First-principles data

compound; space group; theory; result; measured
rhombohedral Ni₂O₆SbSc; R3, no. 146; r2SCAN+U; "shear modulus 92.0 GPa; Young's modulus 238 GPa; Poisson ratio 0.29; density 5.81 g/cm³; hydrostatic bulk modulus 191 GPa; universal anisotropy index 0.06"; -
monoclinic As₂CuSr₂; C2/m, no. 12; r2SCAN+rVV10; "shear modulus 36.6 GPa; Young's modulus 90.1 GPa; Poisson ratio 0.23; density 5.24 g/cm³; hydrostatic bulk modulus 55.6 GPa; universal anisotropy index 0.41"; -
orthorhombic Nb₅Pd; Cmmm, no. 65; r²SCAN; "shear modulus 61.5 GPa; Young's modulus 166 GPa; Poisson ratio 0.35; density 9.07 g/cm³; hydrostatic bulk modulus 185 GPa; universal anisotropy index 0.22"; -
triclinic BaF₁₂Nb₂; P1, no. 1; r²SCAN; "shear modulus 7.6 GPa; Young's modulus 20.1 GPa; Poisson ratio 0.33; density 3.70 g/cm³; hydrostatic bulk modulus 17.2 GPa; universal anisotropy index 2.2"; -
orthorhombic AgCaCl₅K₂; Cmc2₁, no. 36; r2SCAN+rVV10; "shear modulus 9.7 GPa; Young's modulus 25.8 GPa; Poisson ratio 0.33; density 2.83 g/cm³; hydrostatic bulk modulus 24.4 GPa; universal anisotropy index 0.28"; -
tetragonal Fe₄Ir; I4/m, no. 87; r²SCAN; "shear modulus 87.7 GPa; Young's modulus 230 GPa; Poisson ratio 0.31; density 11.1 g/cm³; hydrostatic bulk modulus 206 GPa; universal anisotropy index 0.60"; -
monoclinic GeSb₂Sr₂; P2₁/c, no. 14; r2SCAN+rVV10; "shear modulus 23.1 GPa; Young's modulus 57.3 GPa; Poisson ratio 0.24; density 5.07 g/cm³; hydrostatic bulk modulus 36.2 GPa; universal anisotropy index 0.47"; -
monoclinic AuGe₃Y₃; C2/m, no. 12; r²SCAN; "shear modulus 55.5 GPa; Young's modulus 138 GPa; Poisson ratio 0.25; density 7.41 g/cm³; hydrostatic bulk modulus 90.7 GPa; universal anisotropy index 0.19"; -
tetragonal AuNbZr; P4/nmm, no. 129; r²SCAN; "shear modulus 48.3 GPa; Young's modulus 131 GPa; Poisson ratio 0.35; density 11 g/cm³; hydrostatic bulk modulus 149 GPa; universal anisotropy index 0.18"; -
parakeldyshite (Na₂O₇Si₂Zr); P1̄, no. 2; r²SCAN; "shear modulus 38.6 GPa; Young's modulus 95.0 GPa; Poisson ratio 0.23; density 3.40 g/cm³; hydrostatic bulk modulus 44.7 GPa; universal anisotropy index 5.8"; density 3.34 g/cm³ (triclinic, single crystal, X-ray density, X-ray diffraction)
rhombohedral Ag₆ClF₇; R3, no. 146; r²SCAN; "shear modulus 9.2 GPa; Young's modulus 26.1 GPa; Poisson ratio 0.42; density 6.25 g/cm³; hydrostatic bulk modulus 54.9 GPa; universal anisotropy index 0.32"; -
Ag4Sn; I4/m; r2SCAN+rVV10; "shear modulus 26 GPa; Young's modulus 71 GPa"; -
Mg2CrPt9; P4/mmm; r²SCAN; "shear modulus 89.9 GPa; Young's modulus 237 GPa; Poisson ratio 0.32; density 17.1 g/cm³; hydrostatic bulk modulus 213 GPa; universal anisotropy index 0.35"; -
triclinic C₁₁H₁₂N₄; P1̄, no. 2; r2SCAN+rVV10; "shear modulus 5.7 GPa; Young's modulus 14.8 GPa; Poisson ratio 0.29; density 1.35 g/cm³; hydrostatic bulk modulus 11.2 GPa; universal anisotropy index 6.0"; -
monoclinic GeK₂Te₄; P2₁/c, no. 14; r2SCAN+rVV10; "shear modulus 7 GPa; Young's modulus 17 GPa"; -
tetragonal AlCo₄Fe₂Si; P4/mmm, no. 123; r²SCAN; "shear modulus 125 GPa; Young's modulus 314 GPa"; -
orthorhombic C₂PtZr₄; Cmcm, no. 63; r²SCAN; "shear modulus 99.1 GPa; Young's modulus 251 GPa; Poisson ratio 0.27; density 8.41 g/cm³; hydrostatic bulk modulus 179 GPa; universal anisotropy index 0.08"; -
orthorhombic AgPtSc; Cmcm, no. 63; r²SCAN; "shear modulus 37.2 GPa; Young's modulus 101 GPa; Poisson ratio 0.36; density 11 g/cm³; hydrostatic bulk modulus 119 GPa; universal anisotropy index 2.7"; -
monoclinic Al₂CrInS₆; C2/c, no. 15; r²SCAN; "shear modulus 39.1 GPa; Young's modulus 101 GPa; Poisson ratio 0.29; density 3.40 g/cm³; hydrostatic bulk modulus 79.2 GPa; universal anisotropy index 0.34"; -
Mg11Mo12O48; P-1; r2SCAN+U; "shear modulus 36 GPa; Young's modulus 88 GPa"; -
monoclinic BaIn₂O₄; P2₁/c, no. 14; r²SCAN; "shear modulus 47.2 GPa; Young's modulus 126 GPa; Poisson ratio 0.33; density 6.91 g/cm³; hydrostatic bulk modulus 124 GPa; universal anisotropy index 0.70"; -
orthorhombic MgNiO₄Pd; Imma, no. 74; r2SCAN+U; "shear modulus 57.6 GPa; Young's modulus 155 GPa; Poisson ratio 0.34; density 5.52 g/cm³; hydrostatic bulk modulus 165 GPa; universal anisotropy index 0.77"; -
rhombohedral RuS₆Ti₃; R3̄, no. 148; r²SCAN; "shear modulus 66.1 GPa; Young's modulus 161 GPa; Poisson ratio 0.22; density 4.25 g/cm³; hydrostatic bulk modulus 94.7 GPa; universal anisotropy index 0.15"; -
2H-SiC; P63mc; r2SCAN+rVV10; "shear modulus 201 GPa; Young's modulus 467 GPa"; "SiC (hexagonal, P63mc): Young's modulus 480 GPa (293 K); SiC (phase not stated): shear modulus 200 GPa (ceramic)"